DFT-PBEsol predicts that fluorite-type HgF2 (remark: doubtful: two programs disagree under PBEsol) has a macroscopic Grüneisen parameter at 300 K of 2.613.